With DFT (r2SCAN), we obtain for a Sc4V7C9(51-2) slab (space group #8) a surface energy σ of 1.42 J/m^2.
Calculations on MgTe (space group #129) with r²SCAN+rVV10 shifted to the HSE06 gap yield a no(589 nm) of 2.60 and a real part of the refractive index for E ∥ c at 589 nm of 2.55.
Calculations on Ra2CuV2F12 (space group P1) with r²SCAN+U yield a formation energy per atom of -3.35 eV/atom.
Calculations on Hf2TaIn (space group #123) with DFT (r2SCAN) yield a 450 nm reflectance of 47 %, a 550 nm reflectance of 45 %, a 633 nm reflectance of 46 % and a 650 nm reflectance of 47 %.
With r²SCAN+rVV10, we obtain for Tl3NdEr2S6 (space group #12) a formation energy per atom of -1.72 eV/atom.
Calculations on Rb2Pu2O7 (space group #74) with r²SCAN+U yield an energy above the convex hull of 40 meV/atom and a mass density of 6.76 g/cm3.
Calculations on C8H16N4S2 (space group #2) with r²SCAN+rVV10 yield a per-atom electron population of the occupied C(2p) states of 2.8, an occupied C 2p band center relative to the valence band maximum of -5.80 eV, a per-atom electron population of the occupied H(1s) states of 0.7, an occupied H 1s band center relative to the valence band maximum of -6.38 eV, a per-atom electron population of the occupied N(2p) states of 3.7 and an occupied N 2p band center relative to the valence band maximum of -5.73 eV.
Calculations on ordered CdTe0.8S0.2 (space group #160) with derived from AMSET without the carriers' screening of phonons (r²SCAN's bands fitted to HSE06's, with spin-orbit coupling), and from the phonons' Boltzmann equation (r²SCAN+rVV10) yield a p-type zT_max at 900 K with κ_lat extrapolated from 300 K of 0.456.